Compound & Symmetry & Functional & Result \\
\hline
Hf$_2$OF$_5$ & Immm, #71 & WC & cell volume V (16 atoms) 272.6 Å³; volume per atom 17.04 Å³ \\
NaLiCdSnTe$_4$ & I$\bar{4}$, #82 & vdW-DF-cx & cell volume V (Z = 2) 563.3 Å³; volume per atom 35.21 Å³ \\